DFT results

CuRb2S4Ta (#70); HSEsol; volume of the unit cell (Z = 8) 1784 Å³; volume per atom 27.88 Å³
β-GeTe; r2SCAN; conventional cell volume 213.3 Å³; number of atoms in the cell 8
HgSe (#154); HSE06; unit cell volume (Z = 3) 176.8 Å³
C3Ga3Sc (#187); LDA; unit cell volume (Z = 1) 93.65 Å³
Ag4Nb (#87); MACE-MPA-0 (machine-learned potential); cell volume (10 atoms) 180.1 Å³
HgS3Zn2 (#9); r2SCAN+rVV10; cell volume (Z = 4) 509.8 Å³
Br6GaSb (#148); PBEsol; unit cell volume (hexagonal axes) 686.8 Å³; number of formula units Z 3
CLiY (#129); HSE06; volume of the conventional unit cell (6 atoms) 81.48 Å³
hexagonal InNi2; SevenNet-0 (machine-learned potential); volume of the unit cell 84.24 Å³; number of formula units Z 2
Co2Pd (#164); MACE-MPA-0 (machine-learned potential); volume of the unit cell (3 atoms) 37.95 Å³
Ge3SiSn4 (#25); SOGGA; conventional cell volume 221.5 Å³; number of formula units Z 1; volume per atom 27.68 Å³
Ag2Ga2S3Te (#5); revPBE0; unit-cell volume 389.3 Å³; number of formula units Z 2
rock-salt BrRb (#225); B3LYP; volume of the unit cell 353.4 Å³; number of atoms in the cell 8
N2Sr (#139); r2SCAN+rVV10; unit cell volume 91.14 Å³; number of atoms in the cell 6
delafossite AgInO2 (R-3m); MACE-MPA-0 (machine-learned potential); volume of the conventional unit cell (hexagonal axes) 186.9 Å³; number of atoms in the cell 12; volume per atom 15.57 Å³
Cl2I2Li3Na (#5); PBEsol; unit-cell volume 440.6 Å³; number of atoms in the cell 16
orthorhombic Np; HSE06; cell volume (8 atoms) 145.3 Å³
Ba2Pd6Sn3Sr (#12); r2SCAN; cell volume 608.4 Å³; number of formula units Z 2; volume per atom 25.35 Å³
HgIn4P4Se (#160); PET-OMat-S (machine-learned potential); volume of the conventional unit cell (hexagonal axes, 30 atoms) 815.5 Å³
PdRu4 (#164); PET-OMat-S (machine-learned potential); unit-cell volume 140.6 Å³; number of formula units Z 2; volume per atom 14.06 Å³
Sc2TaRu5Si2 (P4/mbm); r2SCAN; cell volume V (20 atoms) 305.0 Å³
Co2Ga3Mn (#123); WC; volume of the conventional unit cell 72.53 Å³; number of atoms in the cell 6; volume per atom 12.09 Å³
W (I4/mmm); BLYP; cell volume V 34.13 Å³; number of atoms in the cell 2
Pb4Se3S (Pm-3m); rVV10+SOC; unit-cell volume 236.1 Å³; number of atoms in the cell 8; volume per atom 29.52 Å³
NaLiBaSnO4 (I-4); MACE-MPA-0+D3(BJ) (machine-learned potential); cell volume (Z = 2) 240.1 Å³; volume per atom 15.00 Å³
Y2Si3O3N4 (P-421m); r2SCAN; unit cell volume (Z = 2) 282.5 Å³
Cu2MnPtS4 (I-42m); PBEsol; cell volume 275.9 Å³; number of atoms in the cell 16
hübnerite (MnO4W); B3LYP; volume of the unit cell (Z = 2) 142.7 Å³
As5K4Ru4Zn2 (#139); r2SCAN+rVV10; unit cell volume (Z = 2) 636.9 Å³; volume per atom 21.23 Å³
ordered GaSe0.5S0.5 (#156); PET-MAD-S 1.6+D3(BJ) (machine-learned potential); cell volume V (8 atoms) 182.4 Å³; volume per atom 22.79 Å³
C2NbTa (#174); PET-OMat-S (machine-learned potential); unit cell volume 148.4 Å³; number of formula units Z 3
rock-salt NZr; RPBE; unit-cell volume (8 atoms) 98.60 Å³; volume per atom 12.32 Å³